Calculated properties

formula  symmetry  functional  remark  result
OsAl2  #62  HSE06  -  volume of the unit cell (12 atoms) 166.4 Å³
MnAuNiGe  #216  MACE-MPA-0 (machine-learned potential)  -  volume of the unit cell (16 atoms) 240.1 Å³; volume per atom 15.00 Å³
SrAg4Hg  #187  HSE06  -  volume of the unit cell (6 atoms) 137.8 Å³; volume per atom 22.97 Å³
Zr3Ru  Cmcm  r²SCAN  -  volume of the unit cell (Z = 4) 335.7 Å³; volume per atom 20.98 Å³
ZnPtAs2  R3m  SevenNet-l3i5 (machine-learned potential)  doubtful: it relaxed to a cell whose proportions differ from the given one's by over 8%  volume of the unit cell (hexagonal axes, 12 atoms) 270.8 Å³; volume per atom 22.56 Å³
GaAl5N5P  #146  PET-OMAD-S (machine-learned potential)  -  volume of the unit cell (hexagonal axes) 430.9 Å³; number of formula units Z 3
Cd2Zn3Te5  #160  PBEsol  -  volume of the unit cell (hexagonal axes) 911.5 Å³; number of formula units Z 3
K2Co3ZrF12  #166  PBE+U  -  volume of the unit cell (hexagonal axes) 932.6 Å³; number of formula units Z 3; volume per atom 17.27 Å³